Sc3SiC in Pm-3m | r2SCAN meta-GGA | unit cell volume (Z = 1): 86.30 Å³
B20 CoGe in P213 | GGA-PBEsol | volume of the unit cell: 95.34 Å³ | number of atoms in the cell: 8
PdIr3Y4 in P4/mmm | GGA-PBEsol | unit cell volume (Z = 1): 157.5 Å³
BiLaTe in Pnma | GGA-PBEsol | volume of the unit cell: 380.1 Å³ | number of formula units Z: 4
AuPt3Sc4 in Im-3m | r2SCAN meta-GGA | unit cell volume: 289.4 Å³ | number of formula units Z: 2
Zn6HfSc5 in Cmmm | r2SCAN meta-GGA | cell volume (Z = 2): 439.6 Å³ | volume per atom: 18.32 Å³
RuK2F6 in P-3m1 | GGA-PBEsol | unit cell volume: 132.5 Å³ | number of atoms in the cell: 9
Rh4Sc5Si6 in Immm | r2SCAN meta-GGA | unit cell volume: 490.2 Å³ | number of formula units Z: 2
BrI in Cmcm | DFT-LDA | cell volume V: 260.9 Å³ | number of formula units Z: 4
TcLa2N3 in Immm | r2SCAN meta-GGA | volume of the conventional unit cell: 187.0 Å³ | number of formula units Z: 2
Al3B2As4Sb in R3m | MACE-MPA-0 (machine-learned potential) | cell volume (hexagonal axes): 617.9 Å³ | number of formula units Z: 3
γ-SnCu3 in Fm-3m | GGA-PBEsol | cell volume V: 222.9 Å³ | number of atoms in the cell: 16
K2Sr2AsPO8 in Amm2 | GGA-PBEsol | cell volume: 435.9 Å³ | number of atoms in the cell: 28
D1a Ni4W | MACE-MPA-0 (machine-learned potential) | unit cell volume: 117.7 Å³ | number of atoms in the cell: 10 | volume per atom: 11.77 Å³
In2GeCl2Br2 in Immm | SCAN+rVV10 | unit cell volume: 408.8 Å³ | number of formula units Z: 2
TcTiO4 in I41md | r2SCAN+U | conventional cell volume (24 atoms): 258.7 Å³